Compound & Space group & Method & Result & experiment \\
\hline
In2GeSe4 & C2/m & r²SCAN+rVV10 shifted to the HSE06 gap & RI (long-wavelength limit) 3.64; high-frequency dielectric constant 13.3; optical constant n at 589 nm 3.82; optical birefringence (λ → ∞) 0.466; 589 nm birefringence 0.257; threshold energy for direct absorption of 1 per micrometer 1.24 eV & - \\
strontium monosulfide & Pm-3m, #221 & r²SCAN shifted to the HSE06 gap & RI (long-wavelength limit) 2.27; high-frequency dielectric constant 5.16; optical constant n at 589 nm 2.39; Abbe value 13; threshold energy for direct absorption of 1 per micrometer 3.09 eV; calculated optical absorption onset relative to E$_{g}$ 0.36 eV & SrS (B1, Fm-3m): refractive index 2.107 (at 589 nm); SrS (rock-salt, Fm-3m): electronic permittivity 4.4 \\